1. InSb2Se (#11): r²SCAN+rVV10 electric field gradient Vzz at In 8.98 ×10²¹ V/m², asymmetry parameter η of the In EFG tensor 0.33, In NQCC (absolute value) 168 MHz, maximum indium nuclear quadrupole resonance (NQR) frequency 27.7 MHz, electric field gradient Vzz at Se -6.54 ×10²¹ V/m², asymmetry parameter η of the Se EFG tensor 0.13
2. Tl2GeAs2Te6 (P-3): r²SCAN+rVV10 electric field gradient Vzz at Tl 1.54 ×10²¹ V/m², asymmetry parameter η of the Tl EFG tensor 0.00, electric field gradient Vzz at Ge 0.04 ×10²¹ V/m²
3. C14H14ClNO6 (P-1): r²SCAN+rVV10 electric field gradient Vzz at N -5.98 ×10²¹ V/m², asymmetry parameter η of the N EFG tensor 0.69, N NQCC (absolute value) 2.96 MHz, maximum nitrogen nuclear quadrupole resonance (NQR) frequency 2.73 MHz, electric field gradient Vzz at Cl 34.2 ×10²¹ V/m², asymmetry parameter η of the Cl EFG tensor 0.12
4. SrIn2NpF8 (Pmmm): r²SCAN+U electric field gradient Vzz at Sr -2.60 ×10²¹ V/m², asymmetry parameter η of the Sr EFG tensor 0.78, Sr NQCC (absolute value) 19.2 MHz, maximum strontium nuclear quadrupole resonance (NQR) frequency 3.03 MHz, electric field gradient Vzz at In 3.74 ×10²¹ V/m², asymmetry parameter η of the In EFG tensor 0.45
5. Sr2CeO4 (strontium cerium oxide) (#55): r²SCAN electric field gradient Vzz at Sr -4.83 ×10²¹ V/m², asymmetry parameter η of the Sr EFG tensor 0.56, Sr NQCC (absolute value) 35.6 MHz, maximum strontium nuclear quadrupole resonance (NQR) frequency 5.78 MHz, electric field gradient Vzz at Ce 21.3 ×10²¹ V/m², asymmetry parameter η of the Ce EFG tensor 0.11
6. (NH4)2CrF6 (#164): r²SCAN+U+rVV10 electric field gradient Vzz at N 0.37 ×10²¹ V/m², asymmetry parameter η of the N EFG tensor 0.00, N NQCC (absolute value) 0.183 MHz, maximum nitrogen nuclear quadrupole resonance (NQR) frequency 0.137 MHz, electric field gradient Vzz at Cr 11.1 ×10²¹ V/m², asymmetry parameter η of the Cr EFG tensor 0.00
7. Hf3TiIn4 (Pmna): r²SCAN electric field gradient Vzz at Ti -3.37 ×10²¹ V/m², asymmetry parameter η of the Ti EFG tensor 0.95, Ti NQCC (absolute value) 20.1 MHz, maximum titanium nuclear quadrupole resonance (NQR) frequency 3.89 MHz
8. MgRhPd2B (magnesium rhodium palladium boride) (#123): r²SCAN electric field gradient Vzz at Mg 0.50 ×10²¹ V/m², asymmetry parameter η of the Mg EFG tensor 0.00, Mg NQCC (absolute value) 2.39 MHz, maximum magnesium nuclear quadrupole resonance (NQR) frequency 0.718 MHz, electric field gradient Vzz at Rh -1.95 ×10²¹ V/m², asymmetry parameter η of the Rh EFG tensor 0.00
9. Sn6AsSe3S2 (C2/m): r²SCAN+rVV10 electric field gradient Vzz at As -3.11 ×10²¹ V/m², asymmetry parameter η of the As EFG tensor 0.87, As NQCC (absolute value) 23.4 MHz, maximum arsenic nuclear quadrupole resonance (NQR) frequency 13.1 MHz, electric field gradient Vzz at S -0.74 ×10²¹ V/m², asymmetry parameter η of the S EFG tensor 0.48
10. Ca2Rh4CuSb3 (calcium rhodium copper antimonide) (#115): r²SCAN electric field gradient Vzz at Ca 1.05 ×10²¹ V/m², asymmetry parameter η of the Ca EFG tensor 0.15, Ca NQCC (absolute value) 1.04 MHz, maximum calcium nuclear quadrupole resonance (NQR) frequency 0.222 MHz, electric field gradient Vzz at Cu -0.48 ×10²¹ V/m², asymmetry parameter η of the Cu EFG tensor 0.00
11. SrB4O6F2 (#2): r²SCAN electric field gradient Vzz at Sr 3.95 ×10²¹ V/m², asymmetry parameter η of the Sr EFG tensor 0.84, Sr NQCC (absolute value) 29.1 MHz, maximum strontium nuclear quadrupole resonance (NQR) frequency 4.57 MHz
12. RbYCuBr5 (rubidium yttrium copper bromide) (#15): r²SCAN+rVV10 electric field gradient Vzz at Rb 4.44 ×10²¹ V/m², asymmetry parameter η of the Rb EFG tensor 0.31, Rb NQCC (absolute value) 14.3 MHz, maximum rubidium nuclear quadrupole resonance (NQR) frequency 7.29 MHz, electric field gradient Vzz at Y -1.72 ×10²¹ V/m², asymmetry parameter η of the Y EFG tensor 0.94